[DFT (r2SCAN)] Pt3Lu on top of amorphous hafnium oxide (remark: a learned potential made the glass; this method failed a lab check: effective work function on HfO₂): effective workfunction Φ_eff = 4.598 eV
[DFT (r2SCAN)] crystalline OsPt on top of amorphous zirconia, with 7 interfacial O atoms per nm² (remark: a learned potential made the glass; this method failed its lab check): effective workfunction Φ_eff = 6.126 eV